When Ge₂MoO₆ (space group C2/c) is calculated with r²SCAN+U, the E_form is -1.85 eV/atom. We ran r²SCAN on La2ScPd9 (space group P4/mmm) and found that its occupation n_5d per La atom is 2.2, its E_F-referenced center of mass of the occupied La 5d partial DOS is -2.97 eV, its occupation n_4f per La atom is 0.3, its E_F-referenced center of mass of the occupied La 4f partial DOS is -2.46 eV, its occupation n_3d per Sc atom is 1.6 and its E_F-referenced center of mass of the occupied Sc 3d partial DOS is -2.62 eV. When a hydrogen interstitial defect (Hᵢ) in HgCu₂SiS₄ (space group Pmn2₁) (in the growth regime where the defect forms most readily) is calculated with r²SCAN with HSE06 band edges, the formation energy at the VBM for charge state +1 is 0.74 eV, the formation energy at the VBM for charge state 0 is 2.21 eV and the formation energy at the VBM for charge state -1 is 3.15 eV. When sulvanite-type TaCu₃S₄ is calculated with r²SCAN, the specific heat capacity at 300 K is 0.366 J g⁻¹ K⁻¹. We ran r²SCAN+rVV10 on AlLaBa₂O₅ (space group Fmmm) and found that its magnetic moment per atom is 0.00 Bohr magnetons per atom. When Sn₄In₃Ca₂ (space group C2/m) is calculated with r²SCAN, the absorption cross section per unit volume of a small sphere in water from 400 to 700 nm is 9.1 μm²/μm³ and the absorption cross section per unit volume of a small sphere in water from 700 to 1350 nm is 2.9 μm²/μm³. We ran r²SCAN on Al₄Co₂Mn (space group R3̄m) and found that its atomic volume is 13.2 Å³/atom. When Sr₂GeAsP (space group P2₁/m) is calculated with r²SCAN+rVV10, the L* value is 66, the CIELAB a* is 0.00, the colour coordinate b* is 6 and the C*_ab is 6. We ran r²SCAN+rVV10 on C₁₂H₁₆FNO₅ (space group P2₁) and found that its calculated minimum direct band gap is 3.82 eV. We ran r²SCAN+rVV10 on K2LiEuCl6 (space group Fm-3m) and found that its calculated minimum direct band gap is 0.44 eV. When MnRhSr₂N (space group P4/mmm) is calculated with MACE-MPA-0 (machine-learned potential), the E_form is -0.04 eV/atom. We ran r²SCAN on PtPdSb₄ (space group P2₁/c) and found that its L* value is 82, its CIELAB a* is 0.00, its colour coordinate b* is 0.00 and its C*_ab is 0.00. When gadolinium replacing silver (Gd(Ag)) in Ag₃K₃As₂ (space group R3̄m) is calculated with r²SCAN+rVV10 with HSE06 band edges, the unpaired electron count excluding 4f shells at charge +2 is 0.00 and the unpaired electron count excluding 4f shells at charge +1 is 1. When VTi₂WC₄ (space group Pmm2) is calculated with r²SCAN-L, the DOS near E_F (about ±0.2 eV) is 0.853 states/eV per atom. We ran r²SCAN+U on Mn5Cr3O16 (space group Cm) and found that its elastic constant C46 is -0.1 GPa. When RhNa₂KBr₆ (space group R3) is calculated with r²SCAN+rVV10, the shortest Rh–Br distance is 2.49 angstrom, the shortest Na–Br distance is 2.86 angstrom and the shortest K–Br distance is 3.11 angstrom.